Calculated properties

compound & theory & remark & result \\
\hline
Fm-3m SrO(100) on Fm-3m ZrO2(111) & r2SCAN+rVV10 & - & work of separation W$_{sep}$ 0.789 J/m2; closest atomic contact across the interface 1.93 Å; interfacial dipole shift -1.72 eV \\
P6$_{3}$/mmc Be (0001)/F$\bar{4}$3m GaAs (110) junction & r2SCAN+rVV10 & this method failed a lab check: work of separation & work of separation W$_{sep}$ 1.24 J/m2 \\
P$\bar{3}$m1 Er$_{2}$O$_{2}$Se (0001)/R$\bar{3}$ MgPdF$_{6}$ (0001) junction & r2SCAN+rVV10 & - & work of separation W$_{sep}$ 2.17 J/m2; closest atomic contact across the interface 2.12 Å; interfacial dipole shift -5.16 eV \\
Pm-3m BaZrO3(110) on Fm-3m PbS(110), fit 2 & r2SCAN+rVV10 & - & work of separation W$_{sep}$ 1.11 J/m2; closest atomic contact across the interface 2.24 Å; interfacial dipole shift 0.222 eV \\
P4/nmm LaSF (001)/Pm$\bar{3}$m SrTiO$_{3}$ (100) junction & r2SCAN+rVV10 & - & work of separation W$_{sep}$ 0.879 J/m2; closest atomic contact across the interface 2.61 Å; interfacial dipole shift -0.411 eV \\
P$\bar{3}$m1 Pr$_{2}$O$_{2}$Se (01$\bar{1}$1)/Cmc2$_{1}$ Rb$_{2}$S$_{3}$ (100) junction & r2SCAN+rVV10 & - & work of separation W$_{sep}$ 0.387 J/m2; closest atomic contact across the interface 2.80 Å; interfacial dipole shift 0.150 eV \\
Pnma SrTa$_{2}$O$_{6}$ (001)/Fm$\bar{3}$m NaI (110) junction & r2SCAN+rVV10 & - & work of separation W$_{sep}$ 0.618 J/m2; closest atomic contact across the interface 2.26 Å; interfacial dipole shift -0.489 eV \\
Ag (111) bonded to La$_{2}$SiO$_{5}$ ($\bar{1}$01) (X1 oxyorthosilicate structure) & r2SCAN+rVV10 & this method failed a lab check: a work of adhesion's change between two substrates & work of separation W$_{sep}$ 0.710 J/m2; adhesion energy W$_{ad}$ (capped at twice the metal's surface energy) 0.713 J/m2; wetting angle θ 115 ° \\